Calculated properties

With HSE06 + spin-orbit coupling, we obtain for electrons in Ag3NbS4 (P-43m) a thermoelectric power at room temperature and a carrier density of 1e+18 cm⁻³ of -631 μV K⁻¹, a thermoelectric power at room temperature and a carrier density of 1e+19 cm⁻³ of -433 μV K⁻¹, a thermoelectric power at room temperature and a carrier density of 1e+20 cm⁻³ of -240 μV K⁻¹ and a thermoelectric power at room temperature and a carrier density of 1e+21 cm⁻³ of -85 μV K⁻¹.
With r2SCAN + spin-orbit coupling, we obtain for n-type conduction in magnesium mercury zinc sulfide MgHgZn₂S₄ (I4̄2m, No. 121) a thermoelectric power at room temperature and a carrier density of 1e+18 cm⁻³ of -295 μV K⁻¹, a thermoelectric power at room temperature and a carrier density of 1e+19 cm⁻³ of -123 μV K⁻¹ and a thermoelectric power at room temperature and a carrier density of 1e+20 cm⁻³ of -33 μV K⁻¹.
With HSE06 + spin-orbit coupling, we obtain for n-type conduction in indium gallium arsenide In₂GaAs₃ (I4̄m2, No. 119) a thermoelectric power at room temperature and a carrier density of 1e+18 cm⁻³ of -109 μV K⁻¹ and a thermoelectric power at room temperature and a carrier density of 1e+19 cm⁻³ of -35 μV K⁻¹.
Calculations on valence-band holes in langasite-type Ga₅La₃O₁₄Zr with HSE06 + spin-orbit coupling yield a thermoelectric power at room temperature and a carrier density of 1e+18 cm⁻³ of 724 μV K⁻¹, a thermoelectric power at room temperature and a carrier density of 1e+19 cm⁻³ of 526 μV K⁻¹, a thermoelectric power at room temperature and a carrier density of 1e+20 cm⁻³ of 332 μV K⁻¹ and a thermoelectric power at room temperature and a carrier density of 1e+21 cm⁻³ of 151 μV K⁻¹.
With HSE06 + spin-orbit coupling, we obtain for holes in C8H10CdK2N2 (C2/c) a thermoelectric power at room temperature and a carrier density of 1e+18 cm⁻³ of 672 μV K⁻¹, a thermoelectric power at room temperature and a carrier density of 1e+19 cm⁻³ of 474 μV K⁻¹, a thermoelectric power at room temperature and a carrier density of 1e+20 cm⁻³ of 274 μV K⁻¹ and a thermoelectric power at room temperature and a carrier density of 1e+21 cm⁻³ of 65 μV K⁻¹.
Calculations on valence-band holes in C₄H₆AgN₃O₃S (P1̄, No. 2) with r2SCAN + spin-orbit coupling (remark: The holes are so heavy that they may hop rather than move in bands, which the calculation assumes) yield a thermoelectric power at room temperature and a carrier density of 1e+18 cm⁻³ of 764 μV K⁻¹, a thermoelectric power at room temperature and a carrier density of 1e+19 cm⁻³ of 566 μV K⁻¹, a thermoelectric power at room temperature and a carrier density of 1e+20 cm⁻³ of 367 μV K⁻¹ and a thermoelectric power at room temperature and a carrier density of 1e+21 cm⁻³ of 169 μV K⁻¹.
Calculations on holes in sulvanite Cu3VS4 (P-43m) with HSE06 + spin-orbit coupling yield a thermoelectric power at room temperature and a carrier density of 1e+18 cm⁻³ of 579 μV K⁻¹, a thermoelectric power at room temperature and a carrier density of 1e+19 cm⁻³ of 384 μV K⁻¹, a thermoelectric power at room temperature and a carrier density of 1e+20 cm⁻³ of 204 μV K⁻¹ and a thermoelectric power at room temperature and a carrier density of 1e+21 cm⁻³ of 72 μV K⁻¹.
With r2SCAN + spin-orbit coupling, we obtain for valence-band holes in AsAu₂Ba₄P (P2/m, No. 10) (remark: The undoped crystal's own electrons and holes change the coefficient by 10 μV/K or more up to 10¹⁹ per cm³ at 600 K and up to 10²⁰ at 900 K, and the second set's often at heavier doping and lower temperature too. Those values, of which some even have their sign reversed, hang on the gap, and on giving electrons and holes the same relaxation time. r2SCAN usually makes a gap too narrow. HSE06 gives these bands a gap of 0.93 eV) a thermoelectric power at room temperature and a carrier density of 1e+18 cm⁻³ of 682 μV K⁻¹, a thermoelectric power at room temperature and a carrier density of 1e+19 cm⁻³ of 484 μV K⁻¹, a thermoelectric power at room temperature and a carrier density of 1e+20 cm⁻³ of 293 μV K⁻¹ and a thermoelectric power at room temperature and a carrier density of 1e+21 cm⁻³ of 132 μV K⁻¹.
With r2SCAN + spin-orbit coupling, we obtain for electrons in BiRuTe (P21/c) (remark: The undoped crystal's own electrons and holes change the coefficient by 10 μV/K or more up to 10¹⁹ per cm³ at 600 K and up to 10²⁰ at 900 K, and the second set's often at heavier doping and lower temperature too. Those values hang on the gap, and on giving electrons and holes the same relaxation time. r2SCAN usually makes a gap too narrow. HSE06 gives these bands a gap of 0.76 eV) a thermoelectric power at room temperature and a carrier density of 1e+18 cm⁻³ of -496 μV K⁻¹, a thermoelectric power at room temperature and a carrier density of 1e+19 cm⁻³ of -301 μV K⁻¹, a thermoelectric power at room temperature and a carrier density of 1e+20 cm⁻³ of -138 μV K⁻¹ and a thermoelectric power at room temperature and a carrier density of 1e+21 cm⁻³ of -52 μV K⁻¹.
Calculations on n-type conduction in OsSbSe (P2₁/c, No. 14) with HSE06 + spin-orbit coupling yield a thermoelectric power at room temperature and a carrier density of 1e+18 cm⁻³ of -682 μV K⁻¹, a thermoelectric power at room temperature and a carrier density of 1e+19 cm⁻³ of -485 μV K⁻¹, a thermoelectric power at room temperature and a carrier density of 1e+20 cm⁻³ of -301 μV K⁻¹ and a thermoelectric power at room temperature and a carrier density of 1e+21 cm⁻³ of -149 μV K⁻¹.
With r2SCAN + spin-orbit coupling, we obtain for n-type conduction in lithium calcium silicate (I4̄2m, No. 121) a thermoelectric power at room temperature and a carrier density of 1e+18 cm⁻³ of -407 μV K⁻¹, a thermoelectric power at room temperature and a carrier density of 1e+19 cm⁻³ of -216 μV K⁻¹ and a thermoelectric power at room temperature and a carrier density of 1e+20 cm⁻³ of -70 μV K⁻¹.
With r2SCAN + spin-orbit coupling, we obtain for electrons in BaCeO3 (Imma) (remark: The electrons are so heavy that they may hop rather than move in bands, which the calculation assumes) a thermoelectric power at room temperature and a carrier density of 1e+18 cm⁻³ of -841 μV K⁻¹, a thermoelectric power at room temperature and a carrier density of 1e+19 cm⁻³ of -644 μV K⁻¹, a thermoelectric power at room temperature and a carrier density of 1e+20 cm⁻³ of -445 μV K⁻¹ and a thermoelectric power at room temperature and a carrier density of 1e+21 cm⁻³ of -247 μV K⁻¹.
With r2SCAN + spin-orbit coupling, we obtain for valence-band holes in niobium tetrachloride (C2/m, No. 12) (remark: The undoped crystal's own electrons and holes change the coefficient by 10 μV/K or more up to 10¹⁹ per cm³ at 900 K, and the second set's often at heavier doping and lower temperature too. Those values, of which some even have their sign reversed, hang on the gap, and on giving electrons and holes the same relaxation time. r2SCAN usually makes a gap too narrow. HSE06 gives these bands a gap of 2.02 eV; The holes are so heavy that they may hop rather than move in bands, which the calculation assumes) a thermoelectric power at room temperature and a carrier density of 1e+18 cm⁻³ of 784 μV K⁻¹, a thermoelectric power at room temperature and a carrier density of 1e+19 cm⁻³ of 585 μV K⁻¹, a thermoelectric power at room temperature and a carrier density of 1e+20 cm⁻³ of 386 μV K⁻¹ and a thermoelectric power at room temperature and a carrier density of 1e+21 cm⁻³ of 178 μV K⁻¹.
With HSE06 + spin-orbit coupling, we obtain for valence-band holes in niobium sulfide Nb₃S₅ (P1, No. 1) a thermoelectric power at room temperature and a carrier density of 1e+18 cm⁻³ of 20 μV K⁻¹, a thermoelectric power at room temperature and a carrier density of 1e+19 cm⁻³ of 25 μV K⁻¹, a thermoelectric power at room temperature and a carrier density of 1e+20 cm⁻³ of 45 μV K⁻¹ and a thermoelectric power at room temperature and a carrier density of 1e+21 cm⁻³ of 19 μV K⁻¹.
Calculations on n-type conduction in indium monotelluride (R3m, No. 160) with HSE06 + spin-orbit coupling yield a thermoelectric power at room temperature and a carrier density of 1e+18 cm⁻³ of -430 μV K⁻¹, a thermoelectric power at room temperature and a carrier density of 1e+19 cm⁻³ of -241 μV K⁻¹, a thermoelectric power at room temperature and a carrier density of 1e+20 cm⁻³ of -89 μV K⁻¹ and a thermoelectric power at room temperature and a carrier density of 1e+21 cm⁻³ of -30 μV K⁻¹.
With r2SCAN + spin-orbit coupling, we obtain for holes in La2(CN2)NCl (Cmmm) a thermoelectric power at room temperature and a carrier density of 1e+18 cm⁻³ of 572 μV K⁻¹, a thermoelectric power at room temperature and a carrier density of 1e+19 cm⁻³ of 376 μV K⁻¹, a thermoelectric power at room temperature and a carrier density of 1e+20 cm⁻³ of 193 μV K⁻¹ and a thermoelectric power at room temperature and a carrier density of 1e+21 cm⁻³ of 46 μV K⁻¹.
Calculations on n-type conduction in cubic perovskite CsF₃Yb with HSE06 + spin-orbit coupling yield a thermoelectric power at room temperature and a carrier density of 1e+18 cm⁻³ of -386 μV K⁻¹, a thermoelectric power at room temperature and a carrier density of 1e+19 cm⁻³ of -197 μV K⁻¹ and a thermoelectric power at room temperature and a carrier density of 1e+20 cm⁻³ of -60 μV K⁻¹.
With r2SCAN + spin-orbit coupling, we obtain for valence-band holes in intermetallic TaTc (Pm3̄m, No. 221) (remark: The undoped crystal's own electrons and holes change the coefficient by 10 μV/K or more up to 10²¹ per cm³ at 300 K, up to 10²¹ at 600 K and up to 10²¹ at 900 K, and the second set's often at heavier doping and lower temperature too. Those values hang on the overlap, and on giving electrons and holes the same relaxation time. HSE06 gives these bands no gap) a thermoelectric power at room temperature and a carrier density of 1e+18 cm⁻³ of 3 μV K⁻¹, a thermoelectric power at room temperature and a carrier density of 1e+19 cm⁻³ of 3 μV K⁻¹, a thermoelectric power at room temperature and a carrier density of 1e+20 cm⁻³ of 3 μV K⁻¹ and a thermoelectric power at room temperature and a carrier density of 1e+21 cm⁻³ of 3 μV K⁻¹.
Calculations on n-type conduction in magnesium zinc oxide MgZnO₂ (I4̄2d, No. 122) with HSE06 + spin-orbit coupling yield a thermoelectric power at room temperature and a carrier density of 1e+18 cm⁻³ of -348 μV K⁻¹, a thermoelectric power at room temperature and a carrier density of 1e+19 cm⁻³ of -164 μV K⁻¹ and a thermoelectric power at room temperature and a carrier density of 1e+20 cm⁻³ of -46 μV K⁻¹.
With r2SCAN + spin-orbit coupling, we obtain for electrons in ZrCuSiP (P4/nmm) (remark: The undoped crystal's own electrons and holes change the coefficient by 10 μV/K or more up to 10²¹ per cm³ at 300 K, up to 10²¹ at 600 K and up to 10²¹ at 900 K, and the second set's often at heavier doping and lower temperature too. Those values hang on the overlap, and on giving electrons and holes the same relaxation time. r2SCAN can close a real gap. HSE06 gives these bands no gap) a thermoelectric power at room temperature and a carrier density of 1e+18 cm⁻³ of -7 μV K⁻¹, a thermoelectric power at room temperature and a carrier density of 1e+19 cm⁻³ of -7 μV K⁻¹ and a thermoelectric power at room temperature and a carrier density of 1e+21 cm⁻³ of -3 μV K⁻¹.
Calculations on valence-band holes in intermetallic NbIrSn (F4̄3m, No. 216) with HSE06 + spin-orbit coupling yield a thermoelectric power at room temperature and a carrier density of 1e+18 cm⁻³ of 624 μV K⁻¹, a thermoelectric power at room temperature and a carrier density of 1e+19 cm⁻³ of 427 μV K⁻¹, a thermoelectric power at room temperature and a carrier density of 1e+20 cm⁻³ of 238 μV K⁻¹ and a thermoelectric power at room temperature and a carrier density of 1e+21 cm⁻³ of 99 μV K⁻¹.
With r2SCAN + spin-orbit coupling, we obtain for valence-band holes in lead cadmium oxide PbCdO₃ (Pnma, No. 62) (remark: The undoped crystal's own electrons and holes change the coefficient by 10 μV/K or more up to 10¹⁹ per cm³ at 300 K, up to 10²⁰ at 600 K and up to 10²¹ at 900 K, and the second set's often at heavier doping and lower temperature too. Those values, of which some even have their sign reversed, hang on the gap, and on giving electrons and holes the same relaxation time. r2SCAN usually makes a gap too narrow) a thermoelectric power at room temperature and a carrier density of 1e+18 cm⁻³ of -216 μV K⁻¹, a thermoelectric power at room temperature and a carrier density of 1e+19 cm⁻³ of 385 μV K⁻¹, a thermoelectric power at room temperature and a carrier density of 1e+20 cm⁻³ of 376 μV K⁻¹ and a thermoelectric power at room temperature and a carrier density of 1e+21 cm⁻³ of 202 μV K⁻¹.
Calculations on valence-band holes in Cs₃F₃H₁₂N₄ (I4̄3d, No. 220) with HSE06 + spin-orbit coupling (remark: The holes are so heavy that they may hop rather than move in bands, which the calculation assumes) yield a thermoelectric power at room temperature and a carrier density of 1e+18 cm⁻³ of 760 μV K⁻¹, a thermoelectric power at room temperature and a carrier density of 1e+19 cm⁻³ of 562 μV K⁻¹, a thermoelectric power at room temperature and a carrier density of 1e+20 cm⁻³ of 364 μV K⁻¹ and a thermoelectric power at room temperature and a carrier density of 1e+21 cm⁻³ of 171 μV K⁻¹.
With r2SCAN + spin-orbit coupling, we obtain for valence-band holes in yttrium pentaphosphide (P2₁/m, No. 11) (remark: The undoped crystal's own electrons and holes change the coefficient by 10 μV/K or more up to 10¹⁹ per cm³ at 600 K and up to 10²⁰ at 900 K, and the second set's often at heavier doping and lower temperature too. Those values, of which some even have their sign reversed, hang on the gap, and on giving electrons and holes the same relaxation time. r2SCAN usually makes a gap too narrow. HSE06 gives these bands a gap of 0.70 eV) a thermoelectric power at room temperature and a carrier density of 1e+18 cm⁻³ of 457 μV K⁻¹, a thermoelectric power at room temperature and a carrier density of 1e+19 cm⁻³ of 265 μV K⁻¹, a thermoelectric power at room temperature and a carrier density of 1e+20 cm⁻³ of 106 μV K⁻¹ and a thermoelectric power at room temperature and a carrier density of 1e+21 cm⁻³ of 53 μV K⁻¹.
Calculations on n-type conduction in strontium hafnium zirconium oxide Sr₂HfZrO₆ (Fm3̄m, No. 225) with r2SCAN + spin-orbit coupling yield a thermoelectric power at room temperature and a carrier density of 1e+18 cm⁻³ of -495 μV K⁻¹, a thermoelectric power at room temperature and a carrier density of 1e+19 cm⁻³ of -301 μV K⁻¹, a thermoelectric power at room temperature and a carrier density of 1e+20 cm⁻³ of -134 μV K⁻¹ and a thermoelectric power at room temperature and a carrier density of 1e+21 cm⁻³ of -46 μV K⁻¹.
Calculations on valence-band holes in tellurium trioxide (Pnma, No. 62) with r2SCAN + spin-orbit coupling yield a thermoelectric power at room temperature and a carrier density of 1e+18 cm⁻³ of 716 μV K⁻¹, a thermoelectric power at room temperature and a carrier density of 1e+19 cm⁻³ of 518 μV K⁻¹, a thermoelectric power at room temperature and a carrier density of 1e+20 cm⁻³ of 323 μV K⁻¹ and a thermoelectric power at room temperature and a carrier density of 1e+21 cm⁻³ of 148 μV K⁻¹.
Calculations on electrons in Th2Re2Si2C (C2/m) with HSE06 + spin-orbit coupling yield a thermoelectric power at room temperature and a carrier density of 1e+18 cm⁻³ of -16 μV K⁻¹, a thermoelectric power at room temperature and a carrier density of 1e+19 cm⁻³ of -16 μV K⁻¹, a thermoelectric power at room temperature and a carrier density of 1e+20 cm⁻³ of -20 μV K⁻¹ and a thermoelectric power at room temperature and a carrier density of 1e+21 cm⁻³ of -25 μV K⁻¹.
Calculations on valence-band holes in silicon with HSE06 + spin-orbit coupling yield a thermoelectric power at room temperature and a carrier density of 1e+18 cm⁻³ of 504 μV K⁻¹, a thermoelectric power at room temperature and a carrier density of 1e+19 cm⁻³ of 310 μV K⁻¹, a thermoelectric power at room temperature and a carrier density of 1e+20 cm⁻³ of 140 μV K⁻¹ and a thermoelectric power at room temperature and a carrier density of 1e+21 cm⁻³ of 35 μV K⁻¹.
With r2SCAN + spin-orbit coupling, we obtain for electrons in Ca2P2S6 (P21/c) a thermoelectric power at room temperature and a carrier density of 1e+18 cm⁻³ of -616 μV K⁻¹, a thermoelectric power at room temperature and a carrier density of 1e+19 cm⁻³ of -419 μV K⁻¹, a thermoelectric power at room temperature and a carrier density of 1e+20 cm⁻³ of -234 μV K⁻¹ and a thermoelectric power at room temperature and a carrier density of 1e+21 cm⁻³ of -101 μV K⁻¹.
With r2SCAN + spin-orbit coupling, we obtain for valence-band holes in sodium beryllium arsenide NaBeAs (P6₃/mmc, No. 194) a thermoelectric power at room temperature and a carrier density of 1e+18 cm⁻³ of 457 μV K⁻¹, a thermoelectric power at room temperature and a carrier density of 1e+19 cm⁻³ of 265 μV K⁻¹, a thermoelectric power at room temperature and a carrier density of 1e+20 cm⁻³ of 113 μV K⁻¹ and a thermoelectric power at room temperature and a carrier density of 1e+21 cm⁻³ of 47 μV K⁻¹.
With r2SCAN + spin-orbit coupling, we obtain for n-type conduction in cesium molybdenum sulfide CsMo₃S₃ (P6₃/m, No. 176) (remark: The undoped crystal's own electrons and holes change the coefficient by 10 μV/K or more up to 10²⁰ per cm³ at 300 K, up to 10²⁰ at 600 K and up to 10²⁰ at 900 K, and the second set's often at heavier doping and lower temperature too. Those values hang on the gap, and on giving electrons and holes the same relaxation time. r2SCAN usually makes a gap too narrow. HSE06 gives these bands a gap of 0.02 eV) a thermoelectric power at room temperature and a carrier density of 1e+18 cm⁻³ of -1 μV K⁻¹, a thermoelectric power at room temperature and a carrier density of 1e+19 cm⁻³ of -5 μV K⁻¹ and a thermoelectric power at room temperature and a carrier density of 1e+21 cm⁻³ of -10 μV K⁻¹.
With r2SCAN + spin-orbit coupling, we obtain for electrons in low-cristobalite AlPO4 (C2221) a thermoelectric power at room temperature and a carrier density of 1e+18 cm⁻³ of -416 μV K⁻¹, a thermoelectric power at room temperature and a carrier density of 1e+19 cm⁻³ of -224 μV K⁻¹ and a thermoelectric power at room temperature and a carrier density of 1e+20 cm⁻³ of -74 μV K⁻¹.